Calculated properties

crystal  space group  functional  static permittivity
Sr2FeH6 (strontium iron hydride)  Fm-3m  r2SCAN  9.7